Simulation summary

When VTi2S2Se4 (P3m1, no. 156) is calculated with PBE+D3(BJ) (remark: another spin order may be lower), the total spin moment is 0.98 μB/formula unit. When Ga5Ho3 (Cmcm, no. 63) is calculated with r2SCANh (remark: 4f moments left out), the magnetic moment is 0.00 μB/formula unit. When Bi2Au2Ba (P21/m, no. 11) is calculated with r²SCAN, the net moment per formula unit is 0.00 μB. When Ru3Sc3SiAs2 (P-62m, no. 189) is calculated with r²SCAN, the total magnetic moment per formula unit is 0.00 μB. When Pd6PbTe2 (I4mm) is calculated with r²SCAN, the total spin moment per formula unit is 0.00 μB. When Ti5O2 (C2/c, no. 15) is calculated with r²SCAN, the total magnetic moment per formula unit is 0.00 μB. We ran PBE on FeBiSc2O6 (R3, no. 146) (remark: other calculations of this phase find no net moment) and found that its net magnetic moment is 5.0 μB per formula unit. We ran r²SCAN on Pr3Li4Ge4 (Immm, no. 71) (remark: 4f moments left out) and found that its total magnetic moment per formula unit is 0.00 μB. When Ni6Sm3Sb5 (Pmmn, no. 59) is calculated with r²SCAN (remark: 4f moments left out), the magnetic moment is 0.00 μB per formula unit. When Hf2VRu (P4/mmm) is calculated with HISS (remark: not the ground state), the total magnetic moment per formula unit is 3.01 μB. When AgSe (C2/m, no. 12) is calculated with r2SCAN+rVV10, the magnetic moment is 0.00 μB/formula unit. When SnAg2SrO4 (P2/c, no. 13) is calculated with r²SCAN, the net magnetic moment is 0.00 μB per formula unit. When ZrSm3Sb5 (P63/mcm, no. 193) is calculated with r²SCAN (remark: 4f moments left out), the M_tot per f.u. is 0.00 μ_B. We ran PBE+U on Mn2InAsO6 (Cmcm) and found that its magnetic moment per formula unit is 0.00 μB. We ran PBEsol on Ni2ZrTiO6 (R3) (remark: another spin order may be lower) and found that its total magnetic moment is 4.0 μB per formula unit. We ran PBEsol on FeMnSb (P4/nmm, no. 129) and found that its total spin moment is 0.00 μB per formula unit. We ran optB86b-vdW on filled skutterudite Fe4PrP12 (remark: 4f moments left out) and found that its net moment per formula unit is 0.00 μB. We ran PBEsol on PON (Cc) and found that its net moment is 0.00 μB/formula unit. We ran r2SCAN+U on strontium cobalt tungstate (Sr2CoWO6) (P-1, no. 2) and found that its total magnetic moment per formula unit is 0.00 μB. When Na5KO3 (P-3m1, no. 164) is calculated with r²SCAN, the total magnetic moment is 0.00 μB/formula unit. When Hf5C4Bi3 (C2/m, no. 12) is calculated with r²SCAN, the total spin moment per formula unit is 0.00 μB. When MoWV2O8 (P-6m2, no. 187) is calculated with rev-vdW-DF2 (remark: another spin order may be lower), the total magnetic moment per formula unit is 1.15 μB. When Mo4BaSb12 (Im-3, no. 204) is calculated with r²SCAN, the net moment is 9.90 μB/formula unit. When CrHfN2 (P4/mmm) is calculated with PBE (remark: another spin order may be lower), the total spin moment per formula unit is 2.87 μB.